Computed values

According to r²SCAN, PtTa2V3 in P63/mmc (remark: metallic, and in good metals electrons carry most of the heat) has a ratio of bulk modulus to shear modulus of 2.27, a longitudinal wave velocity of 5.35 km s⁻¹, a transverse sound velocity of 2.82 km s⁻¹, a mean sound speed of 3.15 km s⁻¹, a characteristic Debye temperature Θ of 379 K and a κ_L,min of 1.0 W/m-K.
According to r²SCAN, BiMg2InO6 in R3 has a ratio of bulk modulus to shear modulus of 1.87, a longitudinal wave velocity of 6.17 km s⁻¹, a transverse sound velocity of 3.45 km s⁻¹, a mean sound speed of 3.84 km s⁻¹, a characteristic Debye temperature Θ of 503 K and a κ_L,min of 1.4 W/m-K.
At the r²SCAN level, Al4Ca3Ni4 in I-43m (remark: metallic, and in good metals electrons carry most of the heat) shows a ratio of bulk modulus to shear modulus of 2.02, a longitudinal wave velocity of 5.93 km s⁻¹, a transverse sound velocity of 3.24 km s⁻¹, a mean sound speed of 3.61 km s⁻¹, a characteristic Debye temperature Θ of 409 K and a κ_L,min of 1.0 W/m-K.
At the r²SCAN level, Ga2PtTi in P4/mmm (remark: metallic, and in good metals electrons carry most of the heat) shows a ratio of bulk modulus to shear modulus of 2.51, a longitudinal wave velocity of 4.79 km s⁻¹, a transverse sound velocity of 2.44 km s⁻¹, a mean sound speed of 2.74 km s⁻¹, a characteristic Debye temperature Θ of 330 K and a κ_L,min of 0.88 W/m-K.
At the r²SCAN level, Mg(HSO4)2 (magnesium bisulfate) in P21/c shows a ratio of bulk modulus to shear modulus of 1.49, a longitudinal wave velocity of 5.34 km s⁻¹, a transverse sound velocity of 3.18 km s⁻¹, a mean sound speed of 3.52 km s⁻¹, a characteristic Debye temperature Θ of 468 K and a κ_L,min of 1.3 W/m-K.
According to r²SCAN, Ba2Zn2AsPO in Cm has a ratio of bulk modulus to shear modulus of 1.69, a longitudinal wave velocity of 4.30 km s⁻¹, a transverse sound velocity of 2.47 km s⁻¹, a mean sound speed of 2.75 km s⁻¹, a characteristic Debye temperature Θ of 291 K and a κ_L,min of 0.65 W/m-K.
At the r2SCAN+U level, NiO24P6Ti4 in R-3 shows a ratio of bulk modulus to shear modulus of 1.98, a longitudinal wave velocity of 7.97 km s⁻¹, a transverse sound velocity of 4.38 km s⁻¹, a mean sound speed of 4.89 km s⁻¹, a characteristic Debye temperature Θ of 628 K and a κ_L,min of 1.7 W/m-K.
At the r2SCAN+U level, F6K3Ti in P-1 shows a ratio of bulk modulus to shear modulus of 4.20, a longitudinal wave velocity of 4.23 km s⁻¹, a transverse sound velocity of 1.80 km s⁻¹, a mean sound speed of 2.03 km s⁻¹, a characteristic Debye temperature Θ of 236 K and a κ_L,min of 0.66 W/m-K.
At the r2SCAN+rVV10 level, CH5B9Br5Cs in P4/nmm shows a ratio of bulk modulus to shear modulus of 2.11, a longitudinal wave velocity of 2.60 km s⁻¹, a transverse sound velocity of 1.40 km s⁻¹, a mean sound speed of 1.56 km s⁻¹, a characteristic Debye temperature Θ of 180 K and a κ_L,min of 0.45 W/m-K.
At the r²SCAN level, Li3Pd in Fm-3m (remark: metallic, and in good metals electrons carry most of the heat) shows a ratio of bulk modulus to shear modulus of 2.70, a longitudinal wave velocity of 3.94 km s⁻¹, a transverse sound velocity of 1.96 km s⁻¹, a mean sound speed of 2.20 km s⁻¹, a characteristic Debye temperature Θ of 269 K and a κ_L,min of 0.74 W/m-K.
At the r²SCAN level, C3NSe4Y8 in R-3m (remark: metallic, and in good metals electrons carry most of the heat) shows a ratio of bulk modulus to shear modulus of 1.44, a longitudinal wave velocity of 6.04 km s⁻¹, a transverse sound velocity of 3.63 km s⁻¹, a mean sound speed of 4.01 km s⁻¹, a characteristic Debye temperature Θ of 441 K and a κ_L,min of 1.0 W/m-K.
At the r²SCAN level, MnTi2Zr in P4/mmm (remark: metallic, and in good metals electrons carry most of the heat) shows a ratio of bulk modulus to shear modulus of 2.70, a longitudinal wave velocity of 5.60 km s⁻¹, a transverse sound velocity of 2.79 km s⁻¹, a mean sound speed of 3.13 km s⁻¹, a characteristic Debye temperature Θ of 365 K and a κ_L,min of 0.96 W/m-K.